{"compound": "ordered LaRuSi0.75Ge0.25", "space_group": "I4mm", "method": "hybrid DFT (HSE06)", "volume of the conventional unit cell [Å³]": 521.3, "number of atoms in the cell": 24}